Computed values

Tc3Se4I (space group P21/c), interstitial H by DFT-HSE06 => (+1/0) defect level above the top of the valence band 1.14 eV, (+1/0) defect level below the bottom of the conduction band 0.31 eV, (0/-1) defect level above the top of the valence band 1.42 eV, (0/-1) defect level below the bottom of the conduction band 0.03 eV
defect chalcopyrite ZnGa2Te4, gallium self-interstitial (Ga_i) by DFT-HSE06 => (+3/+1) defect level above the top of the valence band 0.75 eV, (+3/+1) defect level below the bottom of the conduction band 1.05 eV, (+1/-1) defect level above the top of the valence band 1.65 eV, (+1/-1) defect level below the bottom of the conduction band 0.15 eV
non-crystalline Al25Hf12.5O62.5, antimony replacing hafnium (SbHf), mean of the individual site values by DFT-HSE06 (remark: this method failed its lab check; a learned potential made the glass) => (+1/0) defect level above the top of the valence band 3.18 eV, (+1/0) defect level below the bottom of the conduction band 2.55 eV, (0/-1) defect level above the top of the valence band 2.54 eV, (0/-1) defect level below the bottom of the conduction band 3.19 eV, (+1/-1) defect level above the top of the valence band 2.86 eV, (+1/-1) defect level below the bottom of the conduction band 2.87 eV
non-crystalline Al50N50, oxygen replacing nitrogen (ON), mean of the individual site values by DFT-r2SCAN (remark: the same calculation in HSE06 failed its lab check in oxides; a learned potential made the glass) => (+1/0) defect level above the top of the valence band 2.29 eV, (0/-1) defect level above the top of the valence band 2.32 eV, (+1/-1) defect level above the top of the valence band 2.30 eV
monoclinic ordered In0.125Al0.875N (space group Cm, monoclinic), silicon replacing aluminum (SiAl), at (0.25, 0.25, 0.5) on the 4b Wyckoff position by DFT-HSE06 => (+1/0) defect level above the top of the valence band 4.50 eV, (+1/0) defect level below the bottom of the conduction band 0.06 eV
hexagonal delafossite CuScO2, hydrogen interstitial defect (H_i) by DD-RSH-CAM => (+1/0) defect level above the top of the valence band 1.87 eV, (+1/0) defect level below the bottom of the conduction band 2.80 eV, (0/-1) defect level above the top of the valence band 3.00 eV, (0/-1) defect level below the bottom of the conduction band 1.67 eV
monoclinic ordered SiSe1.5S0.5 (space group Cm, monoclinic), phosphorus replacing silicon (PSi) by DFT-HSE06 => (+1/0) defect level above the top of the valence band 1.57 eV, (+1/0) defect level below the bottom of the conduction band 1.32 eV, (0/-1) defect level above the top of the valence band 1.93 eV, (0/-1) defect level below the bottom of the conduction band 0.96 eV
orthorhombic Ca5Ga6O14 (space group Cmc2_1, orthorhombic), missing gallium atom (VGa), at (0.24, 0.1, 0.27) on the 8b Wyckoff position by DFT-HSE06 => (0/-1) defect level above the top of the valence band 1.64 eV, (0/-1) defect level below the bottom of the conduction band 3.27 eV, (-1/-3) defect level above the top of the valence band 2.50 eV, (-1/-3) defect level below the bottom of the conduction band 2.41 eV
BaGa2Se4 (space group Cccm), Ga on Se's site, site 8k at 0.25 0.25 0.16 by r2SCAN+rVV10 with HSE06 band edges (remark: further charges may be stable) => (0/-1) defect level above the top of the valence band 2.08 eV, (0/-1) defect level below the bottom of the conduction band 0.73 eV
monoclinic Mg4SnSe6 (space group Cc, monoclinic), selenium-on-tin antisite defect (SeSn) by DFT-HSE06 => (+2/0) defect level above the top of the valence band 1.26 eV, (+2/0) defect level below the bottom of the conduction band 1.42 eV, (0/-1) defect level above the top of the valence band 1.91 eV, (0/-1) defect level below the bottom of the conduction band 0.77 eV, (-1/-2) defect level above the top of the valence band 1.95 eV, (-1/-2) defect level below the bottom of the conduction band 0.73 eV
tetragonal AgMgAsO4 (space group I-4, tetragonal), lithium replacing magnesium (LiMg) by r2SCAN with HSE06 band edges (remark: further charges may be stable) => (0/-1) defect level above the top of the valence band 1.58 eV, (0/-1) defect level below the bottom of the conduction band 1.94 eV
monoclinic K2ThSeS2 (space group C2/m, monoclinic), nitrogen replacing sulfur (NS) by r2SCAN+rVV10 with HSE06 band edges (remark: further charges may be stable) => (+2/+1) defect level above the top of the valence band 0.62 eV, (+2/+1) defect level below the bottom of the conduction band 3.04 eV, (+1/-1) defect level above the top of the valence band 1.20 eV, (+1/-1) defect level below the bottom of the conduction band 2.47 eV
monoclinic Rb3Ac2BiS6 (space group C2/m, monoclinic), barium replacing rubidium (BaRb), 4g (0, 0.33, 0) by r2SCAN+rVV10 with HSE06 band edges (remark: further charges may be stable) => (+1/-1) defect level above the top of the valence band 3.00 eV, (+1/-1) defect level below the bottom of the conduction band 0.76 eV
orthorhombic Ba4PtTi2O10 (space group Cmce, orthorhombic), aluminum replacing titanium (AlTi) by DFT-HSE06 (remark: further charges may be stable) => (+1/-1) defect level above the top of the valence band 0.57 eV, (+1/-1) defect level below the bottom of the conduction band 3.13 eV
monoclinic KH3Se2O8 (space group P2_1/c, monoclinic), praseodymium replacing potassium (PrK) by r2SCAN with HSE06 band edges (remark: further charges may be stable; 4f levels left out) => (+2/0) defect level above the top of the valence band 2.72 eV, (+2/0) defect level below the bottom of the conduction band 3.11 eV
cubic ordered Mg0.75Zn0.25O (space group P-43m, cubic), cobalt replacing magnesium (CoMg) by r2SCAN with HSE06 band edges (remark: further charges may be stable) => (+2/+1) defect level above the top of the valence band 0.57 eV, (+2/+1) defect level below the bottom of the conduction band 3.89 eV, (+1/0) defect level above the top of the valence band 2.17 eV, (+1/0) defect level below the bottom of the conduction band 2.29 eV
cubic NbRhGe (space group F-43m, cubic), carbon replacing germanium (CGe) by DFT-HSE06 (remark: further charges may be stable) => (+2/0) defect level above the top of the valence band 0.13 eV, (+2/0) defect level below the bottom of the conduction band 1.21 eV
rhombohedral BaAl2O(BO3)2 (space group R32, rhombohedral), beryllium replacing boron (BeB) by DFT-HSE06 (remark: further charges may be stable) => (0/-1) defect level above the top of the valence band 1.12 eV, (0/-1) defect level below the bottom of the conduction band 5.27 eV
orthorhombic TiSn3O8 (space group Immm, orthorhombic), hydrogen interstitial defect (H_i) by DD-RSH-CAM (remark: further charges may be stable) => (+1/0) defect level above the top of the valence band 3.67 eV, (+1/0) defect level below the bottom of the conduction band 1.24 eV
I-Cu2WS4 (space group I-42m, tetragonal), missing tungsten atom (VW) by DFT-HSE06 => (0/-1) defect level above the top of the valence band 2.02 eV, (0/-1) defect level below the bottom of the conduction band 0.31 eV, (-1/-2) defect level above the top of the valence band 2.28 eV, (-1/-2) defect level below the bottom of the conduction band 0.05 eV
orthorhombic CuMgVO4 (space group Cmcm, orthorhombic), magnesium-on-vanadium antisite defect (Mg_V) by r2SCAN with HSE06 band edges (remark: further charges may be stable) => (-2/-3) defect level above the top of the valence band 2.25 eV, (-2/-3) defect level below the bottom of the conduction band 0.38 eV
triclinic WO3 (space group P-1), S on O's site, site 2i at 0.22 0.03 1.01 by DFT-HSE06 (remark: further charges may be stable) => (+4/+2) defect level above the top of the valence band 2.35 eV, (+4/+2) defect level below the bottom of the conduction band 0.62 eV, (+2/0) defect level above the top of the valence band 2.47 eV, (+2/0) defect level below the bottom of the conduction band 0.50 eV
RuC4O4 (space group Ibam), O vacancy, site 8j at 0.09 0.4 0 by r2SCAN+rVV10 with HSE06 band edges => (0/-1) defect level above the top of the valence band 1.08 eV, (0/-1) defect level below the bottom of the conduction band 2.03 eV, (-1/-2) defect level above the top of the valence band 1.69 eV, (-1/-2) defect level below the bottom of the conduction band 1.42 eV
rhombohedral Sb2SeS2 (space group R-3m, rhombohedral), missing sulfur atom (VS) by DFT-HSE06 (remark: further charges may be stable) => (+2/+1) defect level above the top of the valence band 0.88 eV, (+2/+1) defect level below the bottom of the conduction band 0.00 eV, (+1/0) defect level above the top of the valence band 0.88 eV, (+1/0) defect level below the bottom of the conduction band 0.00 eV